Formula, Symmetry, Method, Result
In2SnS, I-42d, HSE06 + SOC, "conductivity-to-relaxation-time ratio (undoped, a direction, 300 K) 0.016 ×10¹⁸ per Ω m s; conductivity-to-relaxation-time ratio (undoped, a direction, 600 K) 0.41 ×10¹⁸ per Ω m s; conductivity-to-relaxation-time ratio (undoped, a direction, 900 K) 1.4 ×10¹⁸ per Ω m s; intrinsic σ/τ along c at 300 K 0.024 ×10¹⁸ per Ω m s; intrinsic σ/τ along c at 600 K 0.57 ×10¹⁸ per Ω m s; intrinsic σ/τ along c at 900 K 1.8 ×10¹⁸ per Ω m s"
BaAgSb (10-10)/ZnTe (110) heterointerface, -, r2SCAN+rVV10 with HSE06 band edges, valence-band offset (BaAgSb minus ZnTe) 1.44 eV; conduction-band offset (BaAgSb minus ZnTe) -0.23 eV